Calculated properties

compound & space group & system & theory & remark & result & experiment \\
\hline
LaCu$_{2}$Ga & Pmma, no. 51 & treated as non-magnetic & r2SCAN+rVV10 & - & calculated VBM–CBM gap 0.00 eV & - \\
RhIrAl$_{2}$ & P4/mmm, no. 123 & - & MACE-MPA-0 (machine-learned potential) & - & Hill-averaged shear modulus G$_{H}$ 108.1 GPa; Young's modulus (Voigt–Reuss–Hill average) 280.5 GPa; elastic tensor component C$_{11}$ 352.4 GPa; elastic tensor component C$_{12}$ 169.0 GPa; elastic tensor component C$_{13}$ 175.0 GPa; elastic tensor component C$_{33}$ 332.3 GPa & - \\
zircon-type tantalum orthoborate & - & Va$_\text{O}^{0}$, at the O-rich extreme & r2SCAN & - & defect formation enthalpy ΔH$_{f}$ 6.06 eV & - \\
BCN & P3m1, no. 156 & - & r2SCAN & without LO-TO splitting & top zone-centre optical mode 1274 1/cm & - \\
NbIrAl & Cmcm & - & r2SCAN & - & D$_{calc}$ 11.21 g cm⁻³; ΔE vs. competing phases 87 meV/atom; cohesive energy 6.40 eV atom⁻¹; density of states at the Fermi energy 0.71 per eV per atom & - \\
cristobalite-type phosphoryl nitride & I2$_{1}$2$_{1}$2$_{1}$, no. 24 & - & HSE06 & - & calculated VBM–CBM gap 6.74 eV & - \\
hcp elemental magnesium & - & under an applied pressure of 0.5 GPa & PBEsol & - & Fermi-surface average of v$_{F}$ 10.35 10⁵ m/s; Hill-averaged shear modulus G$_{H}$ 21.04 GPa; Young's modulus (Voigt–Reuss–Hill average) 53.71 GPa; elastic tensor component C$_{11}$ 70.15 GPa; elastic tensor component C$_{12}$ 29.66 GPa; elastic tensor component C$_{13}$ 21.93 GPa & Mg (P63/mmc) at ambient pressure: shear modulus 17.4 GPa (300 K), Young's modulus 45 GPa (soft), C13 21.7 GPa; Mg (hcp, P63/mmc) at ambient pressure: C12 26.2 GPa (single crystal, 298 K); Mg (hexagonal, P63/mmc) at ambient pressure: C11 59.7 GPa (single crystal, 293 K, ultrasonic) \\
rock-salt calcium monotelluride & - & - & PBEsol & - & Poisson's ratio (Voigt–Reuss–Hill average) 0.240; isotropic aggregate V$_{P}$ 4.091 km s⁻¹; v$_{t}$ (polycrystal) 2.394 km s⁻¹; Debye temperature derived from elastic moduli 251.2 K & - \\
ZrSSe & P3m1, no. 156 & two-dimensional structure, 1 monolayer & GLLB-SC & - & calculated direct gap E$_{g}$,dir 2.200 eV & - \\
CsGaI4 & I-4 & - & PBEsol & - & formation energy from the elements -0.88 eV atom⁻¹ & - \\
K$_{2}$LiCrF$_{6}$ & Fm$\bar{3}$m, no. 225 & - & r2SCAN+U & - & calculated minimum direct band gap 4.16 eV & - \\
VTcI6 & P21/m & - & r2SCAN+rVV10 & - & current spin polarization along the optimal direction 0.0 %; maximum altermagnetic spin splitting 0.00 eV; average AM spin splitting 0.000 eV & - \\
ordered BeSe$_{0.6}$S$_{0.4}$ & Cmc2$_{1}$, no. 36 & - & HSE06 & - & formation energy from the elements -1.03 eV atom⁻¹ & - \\
rock-salt strontium monoxide & - & biaxially strained by -3% in the (001) plane, cell otherwise fixed & PBEsol & - & nearest-neighbor distance averaged over all atoms 2.485 Å; shortest Sr–neighbor distance in the first coordination shell 2.485 Å; longest Sr–X distance (X = first-shell neighbor) 2.561 Å & - \\
KMnTe$_{2}$ & I$\bar{4}$m2, no. 119 & - & r2SCANh & - & cell volume per atom 34.3 Å^3/atom & - \\
TiTa2C2 & R-3m & - & r2SCAN & - & bulk resistivity at room temperature 13.8 micro-ohm cm & - \\